DFT results

Crystal; Space group; Method; Result
Co3Al2O8; R-3m, No. 166; r2SCAN; "volume of the unit cell (hexagonal axes) 360.0 Å³; number of atoms in the cell 39; volume per atom 9.230 Å³"
γ-Cu3SbS3; -; HSE06; cell volume (28 atoms) 558.9 Å³
Zr3W3Sb2; R32; PBEsol; cell volume V (hexagonal axes, 24 atoms) 444.6 Å³
silicon disulfide; Fd-3m, No. 227; r2SCAN; "volume of the conventional unit cell (48 atoms) 843.4 Å³; volume per atom 17.57 Å³"
Nb6Co7 mu phase; -; r2SCAN; volume of the conventional unit cell (hexagonal axes, Z = 3) 540.5 Å³
Nb6GaGe; Pm-3, No. 200; N12; "cell volume 134.3 Å³; number of formula units Z 1"
MnCo2; Fd-3m; r2SCAN; "cell volume V 293.9 Å³; number of formula units Z 8"
CoAl2; P-62m, No. 189; PET-OMat-S (machine-learned potential); "unit cell volume 118.1 Å³; number of formula units Z 3"
FeMn; Pm-3m, No. 221; SevenNet-0 (machine-learned potential); "cell volume 22.36 Å³; number of formula units Z 1; volume per atom 11.18 Å³"
Nb2CrCu; Fm-3m, No. 225; r2SCAN; "cell volume (Z = 4) 238.5 Å³; volume per atom 14.90 Å³"
CaAg2; C2/m; PBEsol; "cell volume 267.1 Å³; number of formula units Z 4; volume per atom 22.26 Å³"
dolomite (CaMgC2O6); -; r2SCAN; cell volume V (hexagonal axes, 30 atoms) 319.5 Å³
L12 TiPd3; -; r2SCAN; volume of the conventional unit cell (Z = 1) 59.44 Å³
Ag2CuO4; P2_1/c, No. 14; r2SCANh; unit cell volume (Z = 2) 165.8 Å³
TlCuHfSe3; Cmcm, No. 63; r2SCAN; "unit cell volume 573.6 Å³; number of formula units Z 4"
Y2ScN3; Immm; r2SCAN; volume of the unit cell (12 atoms) 163.2 Å³
NaGdCu2P2; P-3m1, No. 164; r2SCAN; "unit cell volume 108.3 Å³; number of atoms in the cell 6"
CdIn2Se2S2; F-43m; r2SCAN; "cell volume V (56 atoms) 1398 Å³; volume per atom 24.96 Å³"
Co4P4Se3S; R3, No. 146; PET-OMat-S+D3(BJ) (machine-learned potential); "conventional cell volume (hexagonal axes) 495.0 Å³; number of atoms in the cell 36; volume per atom 13.75 Å³"
ScHf2B6; P6/mmm, No. 191; r2SCAN; unit cell volume (9 atoms) 89.18 Å³
Ga18O19(AsO4)5(NO3); P1, No. 1; r2SCANh; "unit cell volume 736.6 Å³; number of atoms in the cell 66; volume per atom 11.16 Å³"
Hg3ZnSe4; Amm2; SOGGA11; "unit cell volume 486.7 Å³; number of formula units Z 2; volume per atom 30.42 Å³"
Mg2MoWSe8; P2, No. 3; r2SCAN; "cell volume V 283.4 Å³; number of formula units Z 1; volume per atom 23.61 Å³"
Au4In7Cu; P-43m; PBEsol; cell volume V (Z = 1) 267.8 Å³
Y2NiZn; Fm-3m, No. 225; r2SCAN; "conventional cell volume 332.8 Å³; number of atoms in the cell 16"
HPbSeBr; C2/m, No. 12; LDA; "unit cell volume 375.2 Å³; number of formula units Z 4; volume per atom 23.45 Å³"
Li2MgIn3; Pmma, No. 51; r2SCAN; "unit-cell volume 248.4 Å³; number of formula units Z 2"
germanium dioxide; P6_3/mmc, No. 194; LDA; "cell volume V (12 atoms) 244.8 Å³; volume per atom 20.40 Å³"
Cu5Pd; R32, No. 155; r2SCAN; "unit cell volume (hexagonal axes) 218.4 Å³; number of formula units Z 3"
Al2C; P6_3/mmc, No. 194; PET-OMAD-S (machine-learned potential); "unit cell volume (6 atoms) 78.35 Å³; volume per atom 13.06 Å³"
tricalcium tungstate; R-3, No. 148; r2SCAN+rVV10; "unit cell volume (hexagonal axes) 823.2 Å³; number of atoms in the cell 60; volume per atom 13.72 Å³"
HfSn2S6; R-3, No. 148; HSE06+D3(BJ); conventional cell volume (hexagonal axes, 27 atoms) 590.4 Å³